DFT results

Ti₅Re₃ in No. 25 was studied in PET-OMAD-S (machine-learned potential), where its unit-cell volume (8 atoms) equals 122.5 Å³ and its volume per atom equals 15.31 Å³.
Within HSE06+D3, Li₂SrGeS₄ in No. 121 is found to have a unit-cell volume (Z = 2) of 316.6 Å³.
Within DFT (LDA), CsCl-type SiCo is found to have a unit-cell volume of 20.26 Å³ and a number of formula units Z of 1.
Within DFT-r2SCAN, Na₂MnSnSTe₃ in No. 8 is found to have a unit-cell volume of 513.3 Å³ and a number of atoms in the cell of 16.
Within r²SCAN+rVV10, BaBiS₃ in No. 19 is found to have a unit-cell volume of 1096 Å³ and a number of atoms in the cell of 40.
Within DFT-HSE06, Y5Ge in C2/m is found to have a unit-cell volume of 384.0 Å³, a number of formula units Z of 2 and a volume per atom of 32.00 Å³.
Within PBEsol+D3, 3R-InSe is found to have a unit-cell volume (hexagonal axes, Z = 6) of 341.9 Å³.
Within DFT-r2SCAN, K₂Ba₂SCl₄ in No. 8 is found to have a unit-cell volume (144 atoms) of 4553 Å³ and a volume per atom of 31.62 Å³.
MnZn₃ in No. 166 was studied in PET-OMat-S (machine-learned potential) (remark: not the ground state), where its unit-cell volume (hexagonal axes, Z = 3) equals 172.3 Å³.
Within PET-OMat-S (machine-learned potential), Ba2SnTiO6 in P4/mmm is found to have a unit-cell volume (Z = 1) of 139.1 Å³.
Cd4TeSe3 in Pm-3m was studied in PET-OMat-S (machine-learned potential), where its unit-cell volume equals 200.8 Å³ and its number of atoms in the cell equals 8.
LaCo2Ge2 in I4/mmm was studied in WC, where its unit-cell volume equals 167.0 Å³, its number of atoms in the cell equals 10 and its volume per atom equals 16.70 Å³.